Calculated properties

According to our DFT code (r²SCAN), Ge in −1% strained Si(001) in the presence of Sb (Δμ = −0.37 eV) has a surface energy of 0.707 J/m², a distance to a phase boundary of 0.68 eV and a segregation energy of -0.0590 eV.
At the VASP (PBE) level, Ge in −1.5% strained Si(001) in the presence of H (Δμ = −0.08 eV) shows a surface energy of 0.306 J/m², a clearing potential of -0.934 eV, a mean surface stress of 0.377 N/m, a distance to a phase boundary of 0.020 eV and a segregation energy of -0.0263 eV.
According to VASP (PBE), C in Ge(001) at −2.5% strain under Sb at Δμ = −0.08 eV has a surface energy of 0.282 J/m², a distance to a phase boundary of 0.53 eV and a segregation energy of -0.0318 eV.
According to r²SCAN, for its lowest face, Hg3Nb2Ta4C3 (space group #164) has a surface energy of 0.34 J/m² and a work function of 4.57 eV.
According to r²SCAN+rVV10, for its lowest face, PtBa (space group #194) has a surface energy of 0.74 J/m² and a work function of 1.98 eV.